Computed values

r2SCAN+rVV10 gives amorphous titanium niobium lanthanum oxide (Nb/(Ti+Nb+La) = 0.32, La/(Ti+Nb+La) = 0.18) (remark: a learned potential made the glass) a high-frequency dielectric constant of 4.82 and a total static dielectric constant of 25.5.